Computed values

When hcp Co in P63/mmc (-2% uniaxial strain along [1-100]) is calculated with DFT-PBEsol (remark: doubtful), the average band velocity magnitude at E_F is 3.462 10⁵ m/s.

When the Ti-Mo compound TiMo in Fd-3m is calculated with rev-vdW-DF2 (remark: doubtful), the average band velocity magnitude at E_F is 3.871 10⁵ m/s.

We ran DFT-PBEsol on TiTaWGa in F-43m (on the lattice of TiTaWAl) (remark: doubtful) and found that its average band velocity magnitude at E_F is 2.043 10⁵ m/s.

We ran WC on the Ca-La-Y-Ag compound CaLaYAg in P4mm (remark: doubtful) and found that its average band velocity magnitude at E_F is 2.599 10⁵ m/s.

We ran SCAN on the La-Bi compound LaBi in P4/mmm (under 3 GPa) (remark: doubtful) and found that its average band velocity magnitude at E_F is 3.902 10⁵ m/s.